First-principles data

We ran DFT-r2SCAN on V12PtSi3 (Pmmm) and found that its states at the Fermi level per eV per atom of its element (V 3d) is 1.09, its states at the Fermi level per eV per atom of its element (Pt 5d) is 0.20 and its states at the Fermi level per eV per atom of its element (Si 3p) is 0.16. When Sb3O2S2 (C2/m) is calculated with r2SCAN+rVV10, the states at the Fermi level per eV per atom of its element (Sb 5s) is 0.091, the states at the Fermi level per eV per atom of its element (Sb 5p) is 0.26, the states at the Fermi level per eV per atom of its element (O 2p) is 0.060 and the states at the Fermi level per eV per atom of its element (S 3p) is 0.28. We ran DFT-r2SCAN on Y3Cu4Al7 (C2/m) and found that its states at the Fermi level per eV per atom of its element (Y 4d) is 0.73, its states at the Fermi level per eV per atom of its element (Cu 3d) is 0.095 and its states at the Fermi level per eV per atom of its element (Al 3p) is 0.25. When Sc₂Se (#62) is calculated with DFT-r2SCAN, the states at the Fermi level per eV per atom of its element (Sc 3d) is 0.95 and the states at the Fermi level per eV per atom of its element (Se 4p) is 0.041. When HfTi5Mn4 (P4/mmm) is calculated with DFT-r2SCAN, the states at the Fermi level per eV per atom of its element (Hf 5d) is 1.41, the states at the Fermi level per eV per atom of its element (Ti 3d) is 0.77 and the states at the Fermi level per eV per atom of its element (Mn 3d) is 0.91. When epsilon-Cu₁₅Si₄ is calculated with DFT-r2SCAN, the states at the Fermi level per eV per atom of its element (Cu 3d) is 0.073 and the states at the Fermi level per eV per atom of its element (Si 3p) is 0.31. When La5Mg4In (P4/mmm) is calculated with DFT-r2SCAN, the states at the Fermi level per eV per atom of its element (La 5d) is 1.49, the states at the Fermi level per eV per atom of its element (La 4f) is 0.12, the states at the Fermi level per eV per atom of its element (In 5s) is 0.035 and the states at the Fermi level per eV per atom of its element (In 5p) is 0.68. We ran r2SCAN+rVV10 on C (#69) and found that its states at the Fermi level per eV per atom of its element (C 2p) is 0.008.